Crystal	Space group	Method	Selenium 4p band centre (filled states only, valence band top at zero) [eV]
Rb3TaPoSe3	R3m	r2SCAN+rVV10	-1.45
orthorhombic Rb₂Th₂Se₅	Cmce	r2SCAN+rVV10	-1.90